{"formula": "GaAl₄P₅", "sg": "R3m", "xc": "GFN1-xTB (tight binding)", "volume of the unit cell (hexagonal axes) [Å³]": 649.0, "number of formula units Z": 3}
{"formula": "Li2Cd2NSb", "sg": "R3m", "xc": "PBEsol", "volume of the unit cell (hexagonal axes) [Å³]": 326.6, "number of atoms in the cell": 18}
{"formula": "ZrRuO₄", "sg": "P2₁/c", "xc": "r²SCAN", "volume of the unit cell (Z = 2) [Å³]": 141.2}
{"formula": "K₂TlMoCl₈", "sg": "P2/m", "xc": "r²SCAN+U+rVV10", "volume of the unit cell (12 atoms) [Å³]": 343.0, "volume per atom [Å³]": 28.58}
{"formula": "W₃Mo₅", "sg": "C2", "xc": "r²SCAN", "volume of the unit cell [Å³]": 252.8, "number of atoms in the cell": 16, "volume per atom [Å³]": 15.80}
{"formula": "Ca₃Al₂O₆", "sg": "R3̄", "xc": "HSE06", "volume of the unit cell (hexagonal axes, 99 atoms) [Å³]": 1361}
{"formula": "V₃SnN", "sg": "Cmcm", "xc": "r²SCAN", "volume of the unit cell [Å³]": 275.6, "number of formula units Z": 4, "volume per atom [Å³]": 13.78}
{"formula": "BeCu₃Te₄", "sg": "P4̄3m", "xc": "HSE06", "volume of the unit cell [Å³]": 195.1, "number of formula units Z": 1, "volume per atom [Å³]": 24.38}
{"formula": "RbNaCd₂P₂", "sg": "P4mm", "xc": "MS1", "volume of the unit cell [Å³]": 158.4, "number of formula units Z": 1}
{"formula": "TaGe", "sg": "P6₃/mmc", "xc": "PET-OMat-S (machine-learned potential)", "volume of the unit cell (4 atoms) [Å³]": 88.96, "volume per atom [Å³]": 22.24}
{"formula": "SrCuZnGe2", "sg": "P4/nmm", "xc": "MACE-MPA-0 (machine-learned potential)", "volume of the unit cell [Å³]": 201.4, "number of atoms in the cell": 10}
{"formula": "Li3Ge", "sg": "Fm-3m", "xc": "r²SCAN", "volume of the unit cell (Z = 4) [Å³]": 238.2}